DFT results

At the r2SCAN meta-GGA level, GdRu2Al10 in Cmcm shows an abs(CQ) for Ru of 22.8 MHz and a maximum ruthenium nuclear quadrupole resonance (NQR) frequency of 6.72 MHz.
At the r2SCAN meta-GGA level, Mg6Ga2Al in C2/m shows an abs(CQ) for Al of 5.64 MHz and a maximum aluminum nuclear quadrupole resonance (NQR) frequency of 1.67 MHz.
At the r2SCAN meta-GGA level, Sc3MnCu2 in P4/mmm shows an abs(CQ) for Cu of 1.48 MHz and a maximum copper nuclear quadrupole resonance (NQR) frequency of 0.753 MHz.
According to r2SCAN+U+rVV10, NaMnBr2Cl in Cmcm has an abs(CQ) for Mn of 3.77 MHz, a maximum manganese nuclear quadrupole resonance (NQR) frequency of 1.08 MHz, an electric field gradient Vzz at Br of -14.3 ×10²¹ V/m², a quadrupole asymmetry parameter for bromine of 0.29, an abs(CQ) for Br of 107 MHz and a maximum bromine nuclear quadrupole resonance (NQR) frequency of 54.2 MHz.
At the r2SCAN+rVV10 level, Ba2InTiTe5 in Cmc21 shows an abs(CQ) for Ti of 37.8 MHz and a maximum titanium nuclear quadrupole resonance (NQR) frequency of 8.09 MHz.
According to r2SCAN meta-GGA, ScCuSi in Pnma has an abs(CQ) for Cu of 7.35 MHz, a maximum copper nuclear quadrupole resonance (NQR) frequency of 4.07 MHz, an electric field gradient Vzz at Si of 2.52 ×10²¹ V/m² and a quadrupole asymmetry parameter for silicon of 0.20.
At the r2SCAN meta-GGA level, BaLaRh2N2 in P-4m2 shows an abs(CQ) for N of 1.52 MHz and a maximum nitrogen nuclear quadrupole resonance (NQR) frequency of 1.23 MHz.
According to r2SCAN+rVV10, cesium strontium iodide in Cmcm has an abs(CQ) for Sr of 8.44 MHz and a maximum strontium nuclear quadrupole resonance (NQR) frequency of 1.41 MHz.
According to r2SCAN meta-GGA, SrPt2GaGe in P4/nmm has an abs(CQ) for Ga of 15.7 MHz, a maximum gallium nuclear quadrupole resonance (NQR) frequency of 7.83 MHz, an electric field gradient Vzz at Ge of -6.81 ×10²¹ V/m², a quadrupole asymmetry parameter for germanium of 0.00, an abs(CQ) for Ge of 32.3 MHz and a maximum germanium nuclear quadrupole resonance (NQR) frequency of 5.38 MHz.
At the r2SCAN meta-GGA level, LaCu2InSi in P4/nmm shows an abs(CQ) for In of 163 MHz, a maximum indium nuclear quadrupole resonance (NQR) frequency of 27.2 MHz, an electric field gradient Vzz at Si of 0.48 ×10²¹ V/m² and a quadrupole asymmetry parameter for silicon of 0.00.
At the r2SCAN meta-GGA level, Na3In3GeO8 in R-3m shows an abs(CQ) for In of 177 MHz, a maximum indium nuclear quadrupole resonance (NQR) frequency of 29.4 MHz, an electric field gradient Vzz at Ge of 2.24 ×10²¹ V/m², a quadrupole asymmetry parameter for germanium of 0.00, an abs(CQ) for Ge of 10.6 MHz and a maximum germanium nuclear quadrupole resonance (NQR) frequency of 1.77 MHz.
At the r2SCAN meta-GGA level, NaScP2S6 in Fdd2 shows an abs(CQ) for Sc of 1.88 MHz, a maximum scandium nuclear quadrupole resonance (NQR) frequency of 0.382 MHz, an electric field gradient Vzz at P of -0.46 ×10²¹ V/m² and a quadrupole asymmetry parameter for phosphorus of 0.43.
According to r2SCAN meta-GGA, Ba4SrIn in P4/mmm has an abs(CQ) for In of 116 MHz and a maximum indium nuclear quadrupole resonance (NQR) frequency of 19.4 MHz.
According to r2SCAN meta-GGA, SrMg2S3 in P-3m1 has an abs(CQ) for Mg of 1.08 MHz and a maximum magnesium nuclear quadrupole resonance (NQR) frequency of 0.325 MHz.
According to r2SCAN meta-GGA, CaCeCu2Ge2 in P-3m1 has an abs(CQ) for Cu of 40.3 MHz, a maximum copper nuclear quadrupole resonance (NQR) frequency of 20.1 MHz, an electric field gradient Vzz at Ge of 2.67 ×10²¹ V/m², a quadrupole asymmetry parameter for germanium of 0.01, an abs(CQ) for Ge of 12.7 MHz and a maximum germanium nuclear quadrupole resonance (NQR) frequency of 2.11 MHz.
At the r2SCAN+rVV10 level, anhydrous ammonia in P213 shows an abs(CQ) for H of 0.239 MHz and a maximum hydrogen nuclear quadrupole resonance (NQR) frequency of 0.187 MHz.